* Ge5SeTe4 [I4/mmm]: DFT-PBEsol volume of the conventional unit cell 498.2 Å³, number of atoms in the cell 20, volume per atom 24.91 Å³
* (NO)(PF₆) [R3]: rev-vdW-DF2 volume of the conventional unit cell (hexagonal axes, 27 atoms) 329.1 Å³